At the r2SCAN level, trigonal Nb$_{10}$Ge$_{6}$B [P-31m, trigonal] shows a unit-cell volume of 273.0 Å³, a number of atoms in the cell of 17 and a volume per atom of 16.06 Å³.